Na4SnSb3 (No. 25)
functional: r2SCAN+rVV10
cell volume V (Z = 1): 207.9 Å³

MnNbO4 (No. 2)
functional: r2SCAN+U
unit-cell volume (Z = 2): 133.1 Å³

zincblende ZnS
functional: DFT-PBE
cell volume (8 atoms): 161.6 Å³

KNb8O14 (No. 10)
functional: DFT (r2SCAN)
unit-cell volume (Z = 1): 307.3 Å³

half-Heusler LiGaSi
functional: DFT (r2SCAN)
unit cell volume (12 atoms): 200.7 Å³
volume per atom: 16.72 Å³

CoNi4GeTe2 (R3m)
functional: DFT (r2SCAN)
conventional cell volume (hexagonal axes): 376.8 Å³
number of atoms in the cell: 24
volume per atom: 15.70 Å³

Fe5PdNi6 (Cmmm)
functional: MACE-MPA-0 (machine-learned potential)
cell volume (Z = 2): 282.6 Å³
volume per atom: 11.78 Å³

SnGeSTe (No. 160)
functional: DFT (r2SCAN)
volume of the unit cell (hexagonal axes): 323.0 Å³
number of formula units Z: 3
volume per atom: 26.92 Å³

W (Im-3m)
functional: DFT-PBE
unit cell volume: 32.24 Å³
number of atoms in the cell: 2

SrGeSi3O9 (No. 188)
functional: DFT (r2SCAN)
cell volume V (Z = 2): 348.6 Å³

Sc5Zn2Sb (No. 140)
functional: DFT (r2SCAN)
cell volume V (Z = 4): 677.4 Å³
volume per atom: 21.17 Å³

HfPdGeSi (Pmn21)
functional: r2SCAN+D3(BJ)-ATM
unit cell volume: 137.3 Å³
number of atoms in the cell: 8
volume per atom: 17.16 Å³